DFT results

Formula; Space group; Theory; Electron drift velocity at 300 kV/cm [10⁷ cm/s]
Ga2AlN3; Imm2; ensemble Monte Carlo (on r2SCAN's valleys corrected by HSE06); 2.46